Calculated properties

- radium beryllium phosphide (RaBe2P2) (space group I4/mmm, No. 139): GGA-PBEsol ΔHf -0.69 eV/atom
- A15 Nb3Ge: revPBE+D3 ΔHf -0.37 eV/atom
- Zr3Rh2PdAl3 intermetallic (space group P-62m, No. 189): r²SCAN ΔHf -0.89 eV/atom
- scandium iridium telluride (Sc6IrTe2) (space group P-62m, No. 189): r²SCAN ΔHf -0.91 eV/atom
- Cu3MoO3F3 (space group R3, No. 146): r²SCAN ΔHf -1.58 eV/atom
- Ag4Cd8Pb intermetallic (space group I4/mmm, No. 139): r²SCAN ΔHf -0.04 eV/atom
- gold tantalum telluride (Au3TaTe4) (space group P-43m, No. 215): SCAN ΔHf -0.33 eV/atom
- cerium manganese iodide (CeMn2I8) (space group C2/m, No. 12): r2SCAN+U+rVV10 ΔHf -0.96 eV/atom
- Ba3Cu2Sn7 (space group Cmmm): r²SCAN ΔHf -0.43 eV/atom
- RaPtCm2O5 (space group P4/mbm, No. 127): r²SCAN ΔHf -2.75 eV/atom
- Ruddlesden-Popper Ba3Zr2S7 (space group P42/mnm, No. 136): revPBE+D3 ΔHf -1.99 eV/atom
- iridium zinc germanide (Ir2ZnGe) (space group P4/mmm, No. 123): r²SCAN ΔHf -0.18 eV/atom
- ScAlN (96.9% Sc) (space group Fm-3m, No. 225), random mixed crystal: r²SCAN ΔHf -2.14 eV/atom
- Mo2SSe3 (space group P3m1, No. 156): r2SCAN+D3(BJ) ΔHf -0.82 eV/atom
- Cd5Mg3S7Te (space group Cm, No. 8): PET-OMat-S (machine-learned potential) ΔHf -0.88 eV/atom
- LaIr2In9 (space group P6/mmm): HSE06 (remark: doubtful: it includes the strain energy of another functional's geometry) ΔHf -0.32 eV/atom